First-principles data

When the Mössbauer signal from 99Ru nuclei in triclinic AgRuLa₃ (P1̄) is calculated with r2SCAN meta-GGA, the isomer shift against Ru metal (Ru) is 0.24 mm/s, the quadrupole coupling (Ru) is -0.96 mm/s, the field gradient Vzz (Ru) is -12.4 ×10²¹ V/m² and the field gradient's asymmetry (Ru) is 0.93.
We ran r2SCAN shifted to the HSE06 gap on hexagonal IrPt₃O₈ (P6₃mc) and found that its calculated onset above band gap is 0.02 eV, its onset of direct absorption at 10 per μm is 1.51 eV, its direct absorption at 589 nm is 16 per μm and its efficiency of an ideal solar cell 0.5 μm thick by direct absorption is 30.8 %.
When hexagonal Pd₆CaNa₂KB₂ (P6/mmm) is calculated with r2SCAN meta-GGA, the formation energy is -0.4 eV/atom.
We ran r2SCAN+rVV10 on monoclinic Pu₂PaTl₃Te₆ (C2/m) and found that its states at Fermi level with spin-orbit coupling is 0.77 per eV per atom.